First-principles data

amorphous HfO2, Tl on Hf's site, mean over sites by HSE06 (remark: this method failed its lab check; a learned potential made the glass) => effective Hubbard U in charge state -2 -1.07 eV
amorphous O₆₀La₂₀Al₂₀, Cuᵢ, site-averaged by HSE06 (remark: this method failed its lab check; a learned potential made the glass) => effective Hubbard U in charge state +2 1.48 eV, effective Hubbard U in charge state +1 2.61 eV, effective Hubbard U in charge state 0 -0.50 eV
amorphous O₇₁.₄₃Nb₂₈.₅₇, Cuᵢ, site-averaged by HSE06 (remark: this method failed its lab check; a learned potential made the glass) => effective Hubbard U in charge state +2 1.78 eV
amorphous O₇₅W₂₅, V(O), site-averaged by HSE06 (remark: this method failed its lab check; a learned potential made the glass; only 1 of 6 sites gave a value) => effective Hubbard U in charge state -1 0.64 eV